At the PBEsol level, Sn$_3$Nb$_3$Ti$_9$C$_8$As$_3$ (space group Pm) shows a unit cell volume of 358.0 Å³, a number of formula units Z of 1 and a volume per atom of 13.77 Å³.

At the PBEsol level, Cs2AgInI6 (space group Fm-3m) shows a volume of the conventional unit cell (40 atoms) of 1604 Å³.

At the r2SCAN level, Rh$_5$Ni$_6$Mn (space group Immm) shows a cell volume V (24 atoms) of 297.8 Å³.

At the r²SCAN+D3(BJ) level, Nb$_2$Se (space group P4/nmm) shows a unit-cell volume of 112.8 Å³ and a number of formula units Z of 2.

At the PBEsol level, MgCd2HgSe4 (space group I-42m) shows a unit cell volume of 444.3 Å³ and a number of formula units Z of 2.

At the PET-OMat-S+D3(BJ) (machine-learned potential) level, CrLiO$_2$ (space group C2/m) shows a unit cell volume of 71.11 Å³ and a number of formula units Z of 2.

According to Stillinger-Weber (force field), Hg$_2$Cd$_3$Se$_4$Te (space group Imm2) has a volume of the unit cell of 581.0 Å³ and a number of formula units Z of 2.

At the PBEsol level, Ti$_2$CS (space group R3m) shows a unit cell volume (hexagonal axes, 12 atoms) of 145.0 Å³.

According to PBEsol, GaTl$_3$P$_4$ (space group Pm) has a unit cell volume (8 atoms) of 201.4 Å³.

According to PBEsol, AlLa$_2$ScO$_6$ (space group R3) has a volume of the conventional unit cell (hexagonal axes, Z = 3) of 395.5 Å³ and a volume per atom of 13.18 Å³.

At the HSE12s level, Al$_3$Rh$_2$Ir (space group P4/mmm) shows a volume of the conventional unit cell (Z = 1) of 78.16 Å³ and a volume per atom of 13.03 Å³.

According to r2SCAN, BaCO$_3$ (space group C2/m) has a unit-cell volume (Z = 4) of 313.8 Å³.

According to r²SCAN+rVV10, TiSn2S6 (space group P-31m) has a conventional cell volume of 199.0 Å³ and a number of atoms in the cell of 9.

At the PET-MAD-S 1.6 (machine-learned potential) level, NaLiAgF6 (space group P-31c) shows a cell volume (18 atoms) of 230.9 Å³.

According to PBEsol, Mo$_2$VNb (space group Imm2) has a unit cell volume of 121.8 Å³ and a number of formula units Z of 2.

According to MACE-MPA-0 (machine-learned potential), AlRuTi$_2$ (space group Immm) has a conventional cell volume of 123.2 Å³ and a number of formula units Z of 2.